Bi6MoO12 (R-3), electrons; HSE06 + spin-orbit coupling; Seebeck coefficient S at T = 600 K and doping concentration 1e+18 cm⁻³: -670 uV/K; Seebeck coefficient S at T = 600 K and doping concentration 1e+19 cm⁻³: -473 uV/K; Seebeck coefficient S at T = 600 K and doping concentration 1e+20 cm⁻³: -288 uV/K; Seebeck coefficient S at T = 600 K and doping concentration 1e+21 cm⁻³: -136 uV/K
Ge2OF5 (C2/m), electrons; r2SCAN + spin-orbit coupling; Seebeck coefficient S at T = 600 K and doping concentration 1e+18 cm⁻³: -515 uV/K; Seebeck coefficient S at T = 600 K and doping concentration 1e+19 cm⁻³: -319 uV/K; Seebeck coefficient S at T = 600 K and doping concentration 1e+20 cm⁻³: -140 uV/K
tetragonal TiSnO4 (I4_1md), holes; HSE06 + spin-orbit coupling; Seebeck coefficient S at T = 600 K and doping concentration 1e+18 cm⁻³: 651 uV/K; Seebeck coefficient S at T = 600 K and doping concentration 1e+19 cm⁻³: 453 uV/K; Seebeck coefficient S at T = 600 K and doping concentration 1e+20 cm⁻³: 259 uV/K; Seebeck coefficient S at T = 600 K and doping concentration 1e+21 cm⁻³: 98 uV/K
tetragonal Ba3Tb2O5Cl2 (I4/mmm), electrons; DFT-HSE06; Seebeck coefficient S at T = 600 K and doping concentration 1e+18 cm⁻³: -538 uV/K; Seebeck coefficient S at T = 600 K and doping concentration 1e+19 cm⁻³: -342 uV/K; Seebeck coefficient S at T = 600 K and doping concentration 1e+20 cm⁻³: -158 uV/K; Seebeck coefficient S at T = 600 K and doping concentration 1e+21 cm⁻³: -50 uV/K
tetragonal AgCd2GaO4 (I-42m), electrons; r2SCAN + spin-orbit coupling (remark: The undoped crystal's own electrons and holes change the coefficient by 10 μV/K or more up to 10¹⁹ per cm³ at 300 K, up to 10¹⁹ at 600 K and up to 10²⁰ at 900 K, and the second set's often at heavier doping and lower temperature too. Those values hang on the overlap, and on giving electrons and holes the same relaxation time. r2SCAN can close a real gap. HSE06 gives these bands a gap of 1.07 eV); Seebeck coefficient S at T = 600 K and doping concentration 1e+18 cm⁻³: -58 uV/K; Seebeck coefficient S at T = 600 K and doping concentration 1e+19 cm⁻³: -62 uV/K; Seebeck coefficient S at T = 600 K and doping concentration 1e+20 cm⁻³: -56 uV/K
monoclinic Ca2(BO3)Cl (P2_1/c), holes; r2SCAN + spin-orbit coupling (remark: The holes are so heavy that they may hop rather than move in bands, which the calculation assumes); Seebeck coefficient S at T = 600 K and doping concentration 1e+18 cm⁻³: 775 uV/K; Seebeck coefficient S at T = 600 K and doping concentration 1e+19 cm⁻³: 576 uV/K; Seebeck coefficient S at T = 600 K and doping concentration 1e+20 cm⁻³: 378 uV/K; Seebeck coefficient S at T = 600 K and doping concentration 1e+21 cm⁻³: 179 uV/K
monoclinic InSbTe3 (P2_1/m), electrons; r2SCAN + spin-orbit coupling (remark: The undoped crystal's own electrons and holes change the coefficient by 10 μV/K or more up to 10²⁰ per cm³ at 300 K, up to 10²⁰ at 600 K and up to 10²⁰ at 900 K, and the second set's often at heavier doping and lower temperature too. Those values hang on the overlap, and on giving electrons and holes the same relaxation time. r2SCAN can close a real gap. HSE06 gives these bands no gap); Seebeck coefficient S at T = 600 K and doping concentration 1e+18 cm⁻³: -29 uV/K; Seebeck coefficient S at T = 600 K and doping concentration 1e+19 cm⁻³: -33 uV/K; Seebeck coefficient S at T = 600 K and doping concentration 1e+20 cm⁻³: -66 uV/K; Seebeck coefficient S at T = 600 K and doping concentration 1e+21 cm⁻³: -56 uV/K
orthorhombic KGeON (Pca2_1), electrons; r2SCAN + spin-orbit coupling; Seebeck coefficient S at T = 600 K and doping concentration 1e+18 cm⁻³: -456 uV/K; Seebeck coefficient S at T = 600 K and doping concentration 1e+19 cm⁻³: -263 uV/K; Seebeck coefficient S at T = 600 K and doping concentration 1e+20 cm⁻³: -100 uV/K